DFT (r2SCAN) run on InNbTeO5(TeO3) in Pca21, neutral Te vacancy, site 4a at 0.21 0.75 0.15, Te-rich finished: change in total magnetization = 0.0 μB
r2SCAN with HSE06 band edges run on Ba2SrO3 in Immm, No. 71, N-on-O substitution (N_O), 2d position, fractional coordinates 0.5, 0, 0.5 finished: acceptor level (0/−) above E_v = 2.21 eV, acceptor level (0/−) below E_c = 1.33 eV